formula & symmetry & functional & result \\
\hline
Y$_{2}$ScCuAl$_{3}$Ge$_{2}$ & #38 & r2SCAN meta-GGA & conventional cell volume (Z = 2) 338.4 Å³; volume per atom 18.80 Å³ \\
AuGaS2 & R-3m & HSE06 hybrid DFT & conventional cell volume (hexagonal axes) 242.4 Å³; number of formula units Z 3 \\
La-Pd-Sn compound LaPdSn$_{2}$ & #63 & HSE06 hybrid DFT & conventional cell volume (Z = 4) 401.6 Å³ \\
thallium platinum bromide Tl$_{2}$PtBr$_{4}$ & #123 & r2SCAN+rVV10 & conventional cell volume (Z = 1) 232.3 Å³; volume per atom 33.18 Å³ \\